## CuMgVO<sub>4</sub> (space group Cmcm, no. 63)
DFT (r2SCAN) results
hole mass parallel to the c-axis: 2.4 m₀
b-axis hole effective mass: 3.0 m₀
a-axis hole mass m<sub>h</sub>,a: 7.0 m₀

## ordered GeSe<sub>0.5</sub>S<sub>0.5</sub> (space group Pmc2<sub>1</sub>, no. 26)
r²SCAN+rVV10 results
hole mass parallel to the c-axis: 0.77 m₀
a-axis hole mass m<sub>h</sub>,a: 1.2 m₀
b-axis hole effective mass: 1.2 m₀

## Be2V2O7 (space group C2/c)
DFT (r2SCAN) results
effective mass of holes at 7° to the c-axis: 2.2 m₀
hole effective mass at 7 degrees from the direction perpendicular to the bc plane: 4.1 m₀
b-axis hole effective mass: 4.2 m₀

## K<sub>5</sub>AgBi<sub>2</sub> (space group R-3m, no. 166)
r²SCAN+rVV10 results
m<sub>h</sub>* (ab plane): 3.0 m₀
hole mass parallel to the c-axis: 1.6 m₀

## Ca2Mg2GeSi (space group P4mm)
DFT (r2SCAN) results
m<sub>h</sub>* (ab plane): 0.22 m₀
hole mass parallel to the c-axis: 24 m₀

## Tl₅USe₅ (space group C2/m)
r²SCAN+rVV10 results
b-axis hole effective mass: 0.54 m₀
effective mass of holes at 3° to the c-axis: 2.2 m₀
hole effective mass at 3 degrees from the direction perpendicular to the bc plane: 10 m₀

## ordered Li<sub>2</sub>Se<sub>0.8</sub>S<sub>0.2</sub> (space group R-3m, no. 166)
DFT (r2SCAN) results
m<sub>h</sub>* (ab plane): 1.1 m₀
hole mass parallel to the c-axis: 9.8 m₀

## RbCaScBr<sub>6</sub> (space group P-31c, no. 163)
r²SCAN+rVV10 results
m<sub>h</sub>* (ab plane): 11 m₀
hole mass parallel to the c-axis: 3.5 m₀

## Li<sub>3</sub>Y<sub>3</sub>ZrO<sub>8</sub> (space group C222, no. 21)
DFT (r2SCAN) results
hole mass parallel to the c-axis: 2.3 m₀
a-axis hole mass m<sub>h</sub>,a: 3.3 m₀
b-axis hole effective mass: 7.3 m₀

## CsLaHgTe<sub>3</sub> (space group Cmcm, no. 63)
r²SCAN+rVV10 results
a-axis hole mass m<sub>h</sub>,a: 0.26 m₀
b-axis hole effective mass: 1.8 m₀
hole mass parallel to the c-axis: 1.8 m₀

## BaPb<sub>3</sub>Cl<sub>8</sub> (space group I4/mmm, no. 139)
r²SCAN+rVV10 results
m<sub>h</sub>* (ab plane): 1.4 m₀
hole mass parallel to the c-axis: 1.6 m₀

## Tl4Ta2Se11 (space group P-1)
r²SCAN+rVV10 results
effective mass of holes at an angle of 19° to [11−1]: 1.2 m₀
effective mass of holes at an angle of 16° to [1−10]: 2.0 m₀
effective mass of holes at an angle of 7° to [111]: 5.3 m₀